compound, space group, theory, result
MgScBO4, #62, r²SCAN, unit-cell volume 269.6 Å³; number of atoms in the cell 28; volume per atom 9.630 Å³
YMg5Al9C10, P1, HSE, cell volume 295.8 Å³; number of formula units Z 1
rock salt CaSe, #225, PET-OMat-S (machine-learned potential), unit cell volume 212.6 Å³; number of atoms in the cell 8
CsNbSe2, #194, r²SCAN+rVV10, unit cell volume 201.0 Å³; number of atoms in the cell 8
Nb4CuC2S, P-6m2, r²SCAN, cell volume (8 atoms) 110.3 Å³
fluorite-type NiSi2, -, PET-MAD-S 1.6 (machine-learned potential), conventional cell volume (12 atoms) 154.8 Å³; volume per atom 12.90 Å³
ZnSe, #194, GGA-PBEsol, conventional cell volume (4 atoms) 75.19 Å³; volume per atom 18.80 Å³
Ge4AsS2Cl, Pm, LDA, cell volume V (Z = 1) 163.2 Å³; volume per atom 20.40 Å³
β-K2SO4-type Rb2CoCl4, -, r²SCAN+U+rVV10, volume of the conventional unit cell 821.0 Å³; number of formula units Z 4
Y2InGaN4, Amm2, LDA, unit-cell volume 242.0 Å³; number of atoms in the cell 16
TaTiCo3Cu, #160, MACE-MPA-0 (machine-learned potential), "volume of the unit cell (hexagonal axes, 18 atoms) 229.7 Å³; volume per atom 12.76 Å³"
Pr2Ni7, R-3m, r²SCAN, unit cell volume (hexagonal axes) 787.9 Å³; number of formula units Z 6
hexagonal Lu2O3, -, r²SCAN, volume of the conventional unit cell (5 atoms) 63.95 Å³; volume per atom 12.79 Å³
ZrTa3Si4, #36, GGA-PBEsol, unit cell volume (Z = 4) 497.8 Å³
Ga5As3Sb2, #44, GGA-PBE, unit cell volume (20 atoms) 522.8 Å³; volume per atom 26.14 Å³
Hf6Ni2CO, C2/m, PET-MAD-S 1.6 (machine-learned potential), cell volume (20 atoms) 314.0 Å³; volume per atom 15.70 Å³
K2HfO3, #71, r²SCAN+rVV10, unit cell volume 177.0 Å³; number of atoms in the cell 12
Cs4TlF5, I4, WC, volume of the conventional unit cell (Z = 2) 508.7 Å³; volume per atom 25.44 Å³
omeiite (OsAs2), -, r²SCAN+rVV10, unit-cell volume (6 atoms) 101.5 Å³
GeSc2SeTe3, #44, GGA-PBEsol, unit cell volume (Z = 2) 376.0 Å³; volume per atom 26.85 Å³
SrZrO3, #99, GGA-PBEsol, conventional cell volume (Z = 1) 70.86 Å³
KC8, #70, r²SCAN, volume of the unit cell (Z = 8) 902.2 Å³
Gd2O2Te, #139, SevenNet-l3i5 (machine-learned potential), unit cell volume (10 atoms) 202.0 Å³
Li2CuSbS4, #121, r²SCAN, volume of the conventional unit cell (16 atoms) 329.9 Å³; volume per atom 20.62 Å³